When NaHoS2 (10-14) (R-3m) on top of Al2O3 (100) (C2/m) is calculated with r2SCAN+rVV10, the interfacial work of separation is 0.369 J/m², the shortest interatomic distance across the interface is 2.86 Å and the interface dipole potential is 0.414 eV. When CaF2 (111) (Fm-3m) on top of GeSb2Te4 (0001) (R-3m) is calculated with r2SCAN+rVV10, the interfacial work of separation is 0.208 J/m², the shortest interatomic distance across the interface is 3.29 Å and the interface dipole potential is -0.155 eV. We ran r2SCAN+rVV10 on TiN (100) (Fm-3m) on top of ScAlN2 (100) (Pmc21) [wurtzite (11-20)] (remark: this method failed a lab check: work of separation) and found that its interfacial work of separation is 1.16 J/m². We ran r2SCAN+rVV10 on Ir(111) on PdSi(011) (MnP structure) (remark: this method failed its lab check) and found that its interfacial work of separation is 3.72 J/m², its work of adhesion W_ad (at most 2γ_metal) is 3.72 J/m² and its Young contact angle θ_Y is 74 deg. When P42/mnm GeO2(110) on P42/mnm TiO2(110), fit 2 is calculated with r2SCAN+rVV10, the interfacial work of separation is 2.39 J/m², the shortest interatomic distance across the interface is 1.90 Å and the interface dipole potential is 0.959 eV. When Hf2S (0001) (P63/mmc) on top of CaS (100) (Fm-3m) is calculated with r2SCAN+rVV10 (remark: this method failed a lab check: work of separation), the interfacial work of separation is 1.11 J/m². When InP (110) (F-43m) on top of Sb2Se3 (100) (Pnma) is calculated with r2SCAN+rVV10, the interfacial work of separation is 0.362 J/m², the shortest interatomic distance across the interface is 2.84 Å and the interface dipole potential is 0.753 eV. We ran r2SCAN+rVV10 on SrO (100) (Fm-3m) on top of LaOS (110) (Cmce) and found that its interfacial work of separation is 0.817 J/m², its shortest interatomic distance across the interface is 2.30 Å and its interface dipole potential is -0.439 eV. When ZnS (110) (F-43m) on top of Ca2SnO4 (101) (Pbam) is calculated with r2SCAN+rVV10, the interfacial work of separation is 0.87 J/m², the shortest interatomic distance across the interface is 1.95 Å and the interface dipole potential is 1.63 eV. We ran r2SCAN+rVV10 on Pm-3n Mo3Si(110) on P-4m2 AlInP2(100) [zincblende (110)] (remark: this method failed a lab check: work of separation) and found that its interfacial work of separation is 3.34 J/m². When LaCuOSe (100) (P4/nmm) on top of Bi2O2Se (103) (I4/mmm) is calculated with r2SCAN+rVV10, the interfacial work of separation is 0.926 J/m², the shortest interatomic distance across the interface is 2.07 Å and the interface dipole potential is -0.0517 eV. When Pnma PdSi(011) on Fm-3m NaBr(100) is calculated with r2SCAN+rVV10 (remark: this method failed a lab check: work of separation), the interfacial work of separation is 0.337 J/m².